{"formula": "LaRhF6", "sg": "Fm-3m", "xc": "HSE06", "calculated E_g^dir [eV]": 4.40, "calculated SOC-corrected band gap [eV]": 4.28}
{"formula": "Ba4Ir6O19", "sg": "I23", "xc": "HSE06", "calculated E_g^dir [eV]": 0.95}
{"formula": "CsSrGaF6", "sg": "P312", "xc": "HSE06", "calculated E_g^dir [eV]": 7.96, "calculated SOC-corrected band gap [eV]": 7.95}
{"formula": "LiNiPt2O6", "sg": "C2/m", "xc": "HSE06", "calculated E_g^dir [eV]": 2.22, "calculated SOC-corrected band gap [eV]": 1.96}
{"formula": "Y2Cr3S12", "sg": "P-1", "xc": "HSE06", "calculated E_g^dir [eV]": 0.98, "mass per unit volume [g/cm³]": 3.39, "energy relative to competing phases [meV atom⁻¹]": 153}
{"formula": "RaAmF5", "sg": "C2/c", "xc": "r2SCAN", "calculated E_g^dir [eV]": 0.94, "calculated SOC-corrected band gap [eV]": 0.55}
{"formula": "CrMo2S4", "sg": "C2/c", "xc": "HSE06", "calculated E_g^dir [eV]": 0.97}
{"formula": "Cs5OsO6", "sg": "C2/m", "xc": "HSE06", "calculated E_g^dir [eV]": 1.29}
{"formula": "α-Sm2S3", "case": "spin-restricted", "xc": "HSE06", "remark": "4f levels left out", "calculated E_g^dir [eV]": 1.49, "expt.": "Sm2S3 (orthorhombic, Pnma): band gap 1.71 eV"}
{"formula": "LiCoP2O7", "sg": "P2_1", "xc": "HSE06", "calculated E_g^dir [eV]": 2.90}
{"formula": "CaRh2TeO6", "sg": "R3", "xc": "HSE06", "calculated E_g^dir [eV]": 2.47, "calculated SOC-corrected band gap [eV]": 1.93, "calculated spin-orbit-corrected direct band-gap energy [eV]": 2.43}
{"formula": "NbVO4", "sg": "I4_1md", "xc": "GW (G0W0 from r2SCAN)", "calculated E_g^dir [eV]": 0.97, "calculated SOC-corrected band gap [eV]": 0.92, "abs(E_VBM↑ − E_VBM↓) [eV]": 2.47, "abs(E_CBM↑ − E_CBM↓) [eV]": 0.43, "quasiparticle weight at the valence band maximum": 0.62, "QP weight at the CBM": 0.66}
{"formula": "calcioaravaipaite (Ca2PbAlF9)", "xc": "HSE06", "calculated E_g^dir [eV]": 7.43, "calculated SOC-corrected band gap [eV]": 6.74, "calculated spin-orbit-corrected direct band-gap energy [eV]": 6.74}
{"formula": "AuTeI3", "sg": "P1", "xc": "r2SCAN+rVV10", "calculated E_g^dir [eV]": 1.09, "calculated SOC-corrected band gap [eV]": 0.84}
{"formula": "MgBeTe2", "sg": "I-42d", "xc": "r2SCAN+U", "calculated E_g^dir [eV]": 2.58}
{"formula": "Ba2LaMoO6", "sg": "C2/m", "xc": "HSE06", "calculated E_g^dir [eV]": 1.45}
{"formula": "Ra4TiO6", "sg": "Cmcm", "xc": "HSE06", "calculated E_g^dir [eV]": 3.84}
{"formula": "Na2CaTa2Nb2O8", "sg": "P2/m", "xc": "HSE06", "calculated E_g^dir [eV]": 2.23}
{"formula": "Al2Se3", "sg": "Cc", "xc": "HSE06", "calculated E_g^dir [eV]": 2.92, "calculated SOC-corrected band gap [eV]": 2.88, "expt.": "band gap 3.1 eV (α, monoclinic)"}
{"formula": "BeZnGe2As4", "sg": "P-42c", "xc": "HSE06", "calculated E_g^dir [eV]": 0.79, "calculated SOC-corrected band gap [eV]": 0.33}
{"formula": "HgPdCl6", "sg": "P-31c", "xc": "HSE06", "calculated E_g^dir [eV]": 2.28, "calculated SOC-corrected band gap [eV]": 2.24, "calculated spin-orbit-corrected direct band-gap energy [eV]": 2.24}
{"formula": "CsP5", "sg": "Pmc2_1", "xc": "HSE06", "calculated E_g^dir [eV]": 2.12, "calculated SOC-corrected band gap [eV]": 2.11}
{"formula": "K4Cu3(HAsO4)2(AsO4)2", "sg": "P2_1/c", "xc": "HSE06", "calculated E_g^dir [eV]": 4.20}
{"formula": "Sr2F5", "sg": "R3m", "xc": "HSE06", "calculated E_g^dir [eV]": 2.56}
{"formula": "Cs2TlCuSiTe4", "sg": "P2_12_12_1", "xc": "HSE06", "calculated E_g^dir [eV]": 1.90, "calculated SOC-corrected band gap [eV]": 1.59, "mass per unit volume [g/cm³]": 5.06, "energy relative to competing phases [meV atom⁻¹]": 11}
{"formula": "LuAlO3", "sg": "Pnma", "xc": "HSE06", "calculated E_g^dir [eV]": 7.74, "calculated SOC-corrected band gap [eV]": 7.70, "mass per unit volume [g/cm³]": 8.36, "energy relative to competing phases [meV atom⁻¹]": 15, "expt.": "density 8.34 g/cm³ (perovskite, single crystal)"}
{"formula": "CaRu2O6", "sg": "P-31m", "xc": "HSE06", "calculated E_g^dir [eV]": 2.52}
{"formula": "Lu2MoO6", "sg": "C2/c", "xc": "HSE06", "calculated E_g^dir [eV]": 3.19}
{"formula": "Cs4SrI6", "sg": "R-3c", "xc": "r2SCAN+rVV10", "calculated E_g^dir [eV]": 4.42, "calculated SOC-corrected band gap [eV]": 4.11}
{"formula": "ordered In0.5Ga0.5F2", "sg": "Pnma", "xc": "r2SCAN", "calculated E_g^dir [eV]": 2.18}
{"formula": "Sr4Mn3O8Cl2", "sg": "I4/mmm", "xc": "r2SCAN+U+rVV10", "calculated E_g^dir [eV]": 0.83}
{"formula": "CuPt-ordered GaAs0.5P0.5", "sg": "R3m", "xc": "HSE06", "calculated E_g^dir [eV]": 1.86, "calculated SOC-corrected band gap [eV]": 1.78, "expt.": "GaAs0.5P0.5 (alloy, F-43m): smallest direct gap 2.04 eV (polycrystal, 1e+17 carriers per cm³, 300 K, electroreflectance), band gap 2.05 eV"}